Simulation summary

| Crystal | Space group | System | Method | Remark | Result |
|---|---|---|---|---|---|
| hexagonal Ca6GaN5 | P6_3/mcm | Pr_Ca, under the most favorable growth conditions for the defect | r²SCAN with HSE06 band edges | - | formation energy E_f of the defect with charge +1 for a Fermi level at the top of the valence band -1.27 eV; formation energy E_f of the defect with charge 0 for a Fermi level at the top of the valence band 0.34 eV |
| orthorhombic Li2PdO2 | Immm | V_O, under the most favorable growth conditions for the defect | r²SCAN with HSE06 band edges | further charges may be stable | formation energy E_f of the defect with charge +1 for a Fermi level at the top of the valence band 1.98 eV; formation energy E_f of the defect with charge 0 for a Fermi level at the top of the valence band 1.77 eV; formation energy E_f of the defect with charge -1 for a Fermi level at the top of the valence band 4.22 eV |
| orthorhombic Sr2ScGaS5 | Cmc2_1 | Pm_Sr, under growth conditions most conducive to the defect, on the 4a site at (0, 0.13, 0.36) | r²SCAN with HSE06 band edges | further charges may be stable | formation energy E_f of the defect with charge +1 for a Fermi level at the top of the valence band -1.93 eV |
| monoclinic Ba3In2P4 | C2/c | La_Ba, Wyckoff 4e, fractional coordinates (0, 0.1, 0.25), defect formation energy minimized over allowed chemical potentials | r²SCAN+rVV10 with HSE06 band edges | - | formation energy E_f of the defect with charge +1 for a Fermi level at the top of the valence band -0.47 eV |
| tetragonal AgCu2SbS4 | I-42m | Mg_Cu, under the most favorable growth conditions for the defect | r²SCAN with HSE06 band edges | further charges may be stable | formation energy E_f of the defect with charge +1 for a Fermi level at the top of the valence band 0.18 eV |
| AgCu2AsS4 | I-42m | Cu on Ag's site, in the growth that favours it most | r²SCAN with HSE06 band edges | - | formation energy E_f of the defect with charge 0 for a Fermi level at the top of the valence band 0.20 eV |
| monoclinic sodium monosilicide (NaSi) | C2/c | H_i, under the most favorable growth conditions for the defect | r²SCAN with HSE06 band edges | further charges may be stable | formation energy E_f of the defect with charge +1 for a Fermi level at the top of the valence band 0.29 eV; formation energy E_f of the defect with charge 0 for a Fermi level at the top of the valence band 1.36 eV; formation energy E_f of the defect with charge -1 for a Fermi level at the top of the valence band 2.36 eV |
| cubic Ru2HfSi | Fm-3m | Al_Si, under the most favorable growth conditions for the defect | r²SCAN with HSE06 band edges | Its formation energy is below zero at every Fermi level, so either the crystal takes up this defect in bulk, or a competing phase that would limit it isn't listed | formation energy E_f of the defect with charge 0 for a Fermi level at the top of the valence band -0.67 eV; formation energy E_f of the defect with charge -1 for a Fermi level at the top of the valence band -0.67 eV |
| Ba2InTaO6 | Fm-3m | Pm on In's site, in the growth that favours it most | r²SCAN with HSE06 band edges | further charges may be stable | formation energy E_f of the defect with charge 0 for a Fermi level at the top of the valence band 0.43 eV; formation energy E_f of the defect with charge -4 for a Fermi level at the top of the valence band 24.23 eV |
| rocksalt lead monotelluride | - | Bi_Pb, under the most favorable growth conditions for the defect | r²SCAN+rVV10 with HSE06 band edges | - | formation energy E_f of the defect with charge +1 for a Fermi level at the top of the valence band -0.43 eV; formation energy E_f of the defect with charge 0 for a Fermi level at the top of the valence band 0.72 eV |
| CaAl2Si2-type BaMg2As2 | - | V_As, under the most favorable growth conditions for the defect | r²SCAN+rVV10 with HSE06 band edges | further charges may be stable | formation energy E_f of the defect with charge +3 for a Fermi level at the top of the valence band -0.31 eV; formation energy E_f of the defect with charge +2 for a Fermi level at the top of the valence band -0.43 eV; formation energy E_f of the defect with charge +1 for a Fermi level at the top of the valence band 0.01 eV; formation energy E_f of the defect with charge 0 for a Fermi level at the top of the valence band 1.65 eV |
| monoclinic Ba2GeP2 | P2_1/c | V_Ge, under the most favorable growth conditions for the defect | r²SCAN+rVV10 with HSE06 band edges | - | formation energy E_f of the defect with charge +2 for a Fermi level at the top of the valence band 0.11 eV; formation energy E_f of the defect with charge +1 for a Fermi level at the top of the valence band 0.58 eV; formation energy E_f of the defect with charge 0 for a Fermi level at the top of the valence band 1.11 eV; formation energy E_f of the defect with charge -1 for a Fermi level at the top of the valence band 1.90 eV; formation energy E_f of the defect with charge -2 for a Fermi level at the top of the valence band 3.03 eV; formation energy E_f of the defect with charge -3 for a Fermi level at the top of the valence band 4.11 eV |